{"formula": "Na8VP4", "sg": "Fd-3m", "xc": "DFT-r2SCAN", "average volume of sodium atoms by Bader partitioning [Å3]": 10.9, "average volume of vanadium atoms by Bader partitioning [Å3]": 11.6, "average volume of phosphorus atoms by Bader partitioning [Å3]": 48.7}
{"formula": "Bi4SnTe7", "sg": "P-3m1", "case": "CB electrons", "xc": "r²SCAN with spin–orbit coupling", "remark": "The undoped crystal's own electrons and holes change the coefficient by 10 μV/K or more up to 10¹⁹ per cm³ at 300 K, up to 10²⁰ at 600 K and up to 10²⁰ at 900 K, and the second set's often at heavier doping and lower temperature too. Those values, of which some even have their sign reversed, hang on the gap, and on giving electrons and holes the same relaxation time. r2SCAN usually makes a gap too narrow. HSE06 gives these bands a gap of 0.06 eV", "Seebeck coefficient (1e+20 cm⁻³ doping, 600 K) [μV K⁻¹]": -92}